B3AsO6 (R3) / r2SCAN+rVV10 / formation energy per atom: -2.24 eV per atom
AgRu2P4O14 (P-1), at 600 K / r2SCAN meta-GGA / median mean free path (MFP) of heat-conducting phonons: 1.4 nm / median group velocity v_g of the heat carriers: 2.1 km/s / κ-weighted median phonon relaxation time: 0.66 ps
Au5Hf (C2/m), (100) surface, 13.2 Å film / HSE06 hybrid DFT / mean density of states in a window of roughly ±0.2 eV centred on E_F: 0.364 states/eV per atom
Ca2RhAu3Ge4 (P-4m2) / r2SCAN meta-GGA / density of states at the Fermi level with spin-orbit coupling: 0.51 per eV per atom
Pd3RhLa2P4 (P-4m2) / r2SCAN meta-GGA / V/N: 17.8 Å^3/atom
GaCo2As (P2_1), double counting: fixed, bands: r2scan, kelvin: 600 / r2SCAN+DMFT at 600 K with a fixed double counting, paramagnetic / DMFT spectral gap in the paramagnetic state: 0.0 eV / DFT+DMFT mass enhancement factor: 1.40 / DMFT Sommerfeld coefficient C_el/T per formula unit: 2.2 mJ/(mol K²) / largest long-lived local moment along one axis in paramagnetic DMFT: 0.13 Bohr magnetons / largest unscreened (instantaneous) local moment along one axis within DMFT: 1.40 Bohr magnetons
WTlRbCl6 (P-31c) / r2SCAN+U+rVV10 / mean Bader atomic volume of rubidium: 29.5 Å³ / mean Bader atomic volume of thallium: 33.8 Å³ / mean Bader atomic volume of tungsten: 13.0 Å³ / mean Bader atomic volume of chlorine: 32.2 Å³
IrMn4Zr5 (P4/mmm) / r2SCAN meta-GGA / volume dependence of the magnetic moment, ∂ln m/∂ln V: 0.84 / bulk modulus (K): 97.1 GPa
AlPt3 (Pm-3m), +1.6% biaxial strain in the (110) plane, other dimensions held / HSE06 hybrid DFT / mean density of states in a window of roughly ±0.2 eV centred on E_F: 0.517 states/eV per atom / average Fermi velocity: 5.254 10⁵ m/s / energy difference ΔE with respect to the unstrained lattice: 12.38 meV atom⁻¹ / mean biaxial stress (tension positive): 8.295 GPa
AuIrCa (Imma) / HISS / theoretical bandgap energy: 0.00 eV
Rb2SiH5F (I4mm), (100) surface, 11.4 Å film / HSE06 hybrid DFT / E_vac − E_CBM: 1.33 eV
Sr2LaTaN4 (Pmn21) / r2SCAN meta-GGA / largest thickness-shear coupling k²: 33.1 % / largest effective e_31 of a substrate-clamped film: 2.08 C/m² / energy harvesting figure of merit in the optimum orientation: 25.2 GPa
Mo3Fe2O12 (P2_1/c), (001) surface / the study of adsorption in HSE06+D4 (starting from r2SCAN's structures) / HSE06-D4 adsorption energy of OH: 2.34 eV
C12H14Cl2N2O2 (C2/c) / r2SCAN+rVV10 / n-type DOS effective mass: 3.9 m_e / CB effective density of states at 300 K: 2e+20 cm⁻³ / CB1–CB2 separation: 0.00 eV / effective hole mass: 5.0 m_e / hole DOS effective mass: 6.1 m_e / VB effective density of states at 300 K: 3.8e+20 cm⁻³
Bi2Mn2Ca (P2_1/m) / r2SCAN meta-GGA / mass density: 7.12 g/cm3
Lu2CaK7B15O30 (R32) / r2SCAN meta-GGA / m_e* in the ab plane: 0.65 m_e / electron effective mass along c: 0.62 m_e
BiAg5S5 (C2/m) / r2SCAN meta-GGA / single-crystal elastic constant C46: 1.3 GPa
PuCe2S6 (Immm) / HSE06 hybrid DFT / theoretical smallest valence-to-conduction band separation at the same k-point: 1.41 eV
RuUSb2 (P4/nmm) / r2SCAN meta-GGA / absorption cross section per unit volume of a small sphere in water from 400 to 700 nm: 15 μm²/μm³ / absorption cross section per unit volume of a small sphere in water from 700 to 1350 nm: 4.5 μm²/μm³
AlNd2O3N (I4mm), at 300 K / r2SCAN meta-GGA / a-axis lattice thermal conductivity: 9.2 W/m·K / κ_L along b: 9.2 W/m·K / κ_L along c: 7.7 W/m·K
Bi1.917Ru0.083Te3 (R-3m), random alloy / r2SCAN+rVV10 / formation energy per atom: -0.25 eV per atom
V3Hf4Mg4N11 (C2/m), double counting: fixed, bands: pbesol, kelvin: 600 / PBEsol+DMFT at 600 K with a fixed double counting / magnetic-ion contribution to the states at the poorer edge of the DMFT gap (0 if there is no gap or a wide band sets it): 0.00 %
HgAsP (R3m) / GGA-PBEsol (remark: without LO-TO splitting) / ω_max(Γ): 416 cm⁻¹
Rb2BaCdBi2 (Pmc21) / r2SCAN+rVV10 / formation energy per atom: -0.69 eV per atom
delafossite AlAgO2 (R-3m), O vacancy / r2SCAN with HSE06 band edges (remark: further charges may be stable) / number of unpaired electrons per defect of charge +2: 0.00 / number of unpaired electrons per defect of charge +1: 1 / number of unpaired electrons per defect of charge 0: 0.00
CdHgPCl2 (C2/m) / r2SCAN+rVV10 shifted to the HSE06 gap / direct absorption onset at α = 1 μm⁻¹: 3.49 eV / theoretical E_onset − E_g: 0.57 eV / direct absorption onset at α = 10 μm⁻¹: 3.96 eV / direct contribution to the absorption coefficient at 589 nm: 0.00 per μm / theoretical maximum power conversion efficiency of a 0.5 μm thick solar cell from direct absorption: 1.0 %
Al6PtCo3Ru2 (P4/mmm) / r2SCAN meta-GGA / elastic tensor component C13: 136.5 GPa / elastic tensor component C33: 345.5 GPa / elastic tensor component C44: 129.1 GPa / highest spin magnetic moment among all atomic sites: 0.649 Bohr magnetons / Poisson's ratio ν_H in the Hill approximation: 0.260 / polycrystalline P-wave velocity: 6.568 km/s
CdS (110) (F-43m) on an AlAs (110) (F-43m) substrate / r2SCAN+rVV10 with dielectric-dependent hybrid r2SCAN band edges (remark: this method missed its lab check) / conduction band offset (CdS relative to AlAs): -0.85 eV
film of NiAl (110) (Pm-3m) on LiGa (110) (Fd-3m) / r2SCAN+rVV10 / work of separation: 2.02 J/m² / shortest nearest-neighbor distance across the interface: 2.43 Å / contact potential difference: 0.834 eV
Sn2Mg3La2 (C2/m) / r2SCAN meta-GGA / density of states at the Fermi level with spin-orbit coupling: 0.65 per eV per atom
VSn2KBr8 (P-1) / HSE06 hybrid DFT / theoretical smallest valence-to-conduction band separation at the same k-point: 2.22 eV / theoretical band gap including spin-orbit coupling: 2.20 eV
LaCuBr4 (C2/c) / r2SCAN+rVV10 / formation energy per atom: -1.60 eV per atom